Simulation summary

- ordered BeSe0.5S0.5 in I-42d: r2SCAN+rVV10 unit cell volume 250.2 Å³, number of atoms in the cell 16
- B2 TiRu in Pm-3m: LAK unit cell volume (Z = 1) 30.04 Å³
- BiAsTe in Pnma: r²SCAN unit cell volume 379.6 Å³, number of atoms in the cell 12
- Au3 Hf2 Rh1 in P4mm: MACE-MPA-0 (machine-learned potential) unit cell volume 108.6 Å³, number of formula units Z 1
- Mo1 S3 Se1 Ta1 in P3m1: rVV10 unit cell volume 120.1 Å³, number of formula units Z 1
- As1 B1 Ga1 Sb1 in Pmm2: r²SCAN unit cell volume 82.22 Å³, number of atoms in the cell 4, volume per atom 20.56 Å³
- As1 Ba2 Bi3 Pd4 in I4mm: SevenNet-0 (machine-learned potential) (remark: doubtful: it relaxed to a cell whose proportions differ from the given one's by over 8%) unit cell volume 553.7 Å³, number of formula units Z 2, volume per atom 27.68 Å³
- Al2 Ni1 Zn1 Zr2 in C2/m: PET-OMat-S (machine-learned potential) unit cell volume 203.7 Å³, number of formula units Z 2
- Ca1 Mg1 N4 Zr2 in R-3m: r²SCAN unit cell volume (hexagonal axes, Z = 3) 296.6 Å³, volume per atom 12.36 Å³
- Mg4 S5 Se3 Zn4 in R3m: PET-OMAD-S (machine-learned potential) unit cell volume (hexagonal axes, 48 atoms) 1058 Å³
- Br1 C1 La2 in P-3m1: r²SCAN unit cell volume (4 atoms) 100.2 Å³
- Ge6 Nb2 Ta1 in C222: r²SCAN unit cell volume (Z = 2) 290.2 Å³, volume per atom 16.12 Å³
- TaNbAu3 in Cmcm: HISS unit cell volume (Z = 4) 345.6 Å³
- Co1 Cu1 Rh1 Ti1 in F-43m: GGA-PBEsol unit cell volume (Z = 4) 200.1 Å³
- In1 O6 Sr2 Ta1 in Fm-3m: SCAN unit cell volume (40 atoms) 544.6 Å³, volume per atom 13.61 Å³
- RbNdBeF6 in P21/m: r²SCAN unit cell volume 264.6 Å³, number of atoms in the cell 18